Computed values

C$_{10}$H$_{26}$Cl$_2$MgN$_6$O$_8$ [P$\bar{1}$, triclinic]; r²SCAN+rVV10; energy above hull 100 meV/atom; cohesive energy 4.32 eV/atom; density 1.57 g/cm³
C22H18Cl2N2Pd [P-1]; r²SCAN+rVV10; energy above hull 199 meV/atom; cohesive energy 5.13 eV/atom; density 1.80 g/cm³